First-principles data

1. Cr₄MnAl (#123): r2SCAN interband ε2 at 3 eV 19, interband ε2 at 5 eV 11